Calculated properties

formula & space group & experiment & functional & result \\
\hline
rhombohedral Na$_3$Cr$_3$TiS$_8$ & R$\bar{3}$m, rhombohedral & - & r²SCAN & E$_{hull}$ 7 meV/atom; cohesive energy 4.11 eV per atom; ρ$_{calc}$ 3.11 g/cm³ \\
monoclinic Rb$_3$Sb$_2$Br$_9$ & P2$_1$/c, monoclinic & - & r2SCAN+rVV10 & E$_{hull}$ 0.0 meV/atom; cohesive energy 2.82 eV per atom; ρ$_{calc}$ 4.08 g/cm³; DFT+SOC formation energy -1.282 eV per atom \\
monoclinic CmSbO$_4$ & P2$_1$/c, monoclinic & - & r²SCAN & E$_{hull}$ 0.0 meV/atom; cohesive energy 5.43 eV per atom; ρ$_{calc}$ 9.07 g/cm³; total magnetic moment 0.00 μB per formula unit; DFT+SOC formation energy -2.460 eV per atom \\
trigonal Rb$_3$BaMn$_2$F$_9$ & P$\bar{3}$m1, trigonal & - & r2SCAN+U & E$_{hull}$ 61 meV/atom; ρ$_{calc}$ 4.09 g/cm³ \\
monoclinic TlSr$_5$I$_5$ & C2/m, monoclinic & - & r2SCAN+rVV10 & E$_{hull}$ 1 meV/atom; cohesive energy 3.20 eV per atom; ρ$_{calc}$ 4.50 g/cm³; DFT+SOC formation energy -1.444 eV per atom \\
rhombohedral ScAlCr$_2$O$_6$ & R3, rhombohedral & - & r2SCAN+U & E$_{hull}$ 45 meV/atom; ρ$_{calc}$ 4.56 g/cm³ \\
orthorhombic RePOCl$_8$ & Pnma, orthorhombic & - & r2SCAN+rVV10 & E$_{hull}$ 0.0 meV/atom; cohesive energy 3.33 eV per atom; ρ$_{calc}$ 3.16 g/cm³; DFT+SOC formation energy -1.062 eV per atom \\
monoclinic Na$_3$BP$_2$ & P2$_1$/c, monoclinic & density 1.696 g/cm³ (monoclinic, single crystal, X-ray density) & r²SCAN & E$_{hull}$ 6 meV/atom; cohesive energy 3.17 eV per atom; ρ$_{calc}$ 1.72 g/cm³ \\
Cs2ZnO2 & P21/c & - & r²SCAN & E$_{hull}$ 0.0 meV/atom; cohesive energy 3.14 eV per atom; ρ$_{calc}$ 5.07 g/cm³ \\
monoclinic CuCdZnF$_6$ & C2/c, monoclinic & - & r2SCAN+U & E$_{hull}$ 34 meV/atom; ρ$_{calc}$ 5.19 g/cm³ \\
orthorhombic CoMoSeO$_6$ & P2$_1$2$_1$2, orthorhombic & - & r2SCAN+U+rVV10 & E$_{hull}$ 45 meV/atom; ρ$_{calc}$ 4.99 g/cm³ \\
monoclinic NaAgPuCl$_5$ & C2/c, monoclinic & - & r2SCAN+rVV10 & E$_{hull}$ 94 meV/atom; cohesive energy 3.69 eV per atom; ρ$_{calc}$ 4.15 g/cm³; DFT+SOC formation energy -1.853 eV per atom \\
monoclinic Rb$_3$ScU$_2$Se$_6$ & C2/m, monoclinic & - & r2SCAN+rVV10 & E$_{hull}$ 11 meV/atom; cohesive energy 4.60 eV per atom; ρ$_{calc}$ 5.69 g/cm³ \\
orthorhombic Cs$_3$CuTeS$_9$ & Cmce, orthorhombic & - & r2SCAN+rVV10 & E$_{hull}$ 0.0 meV/atom; cohesive energy 3.26 eV per atom; ρ$_{calc}$ 3.57 g/cm³; DFT+SOC formation energy -0.640 eV per atom \\
orthorhombic calcium pyrotantalate (Ca$_2$Ta$_2$O$_7$) & Cmc2$_1$, orthorhombic & - & r²SCAN & E$_{hull}$ 20 meV/atom; cohesive energy 6.94 eV per atom; ρ$_{calc}$ 6.38 g/cm³; DFT+SOC formation energy -3.305 eV per atom \\
monoclinic CsMnPO$_3$F$_3$ & P2$_1$, monoclinic & - & r2SCAN+U & E$_{hull}$ 0.0 meV/atom; ρ$_{calc}$ 3.77 g/cm³ \\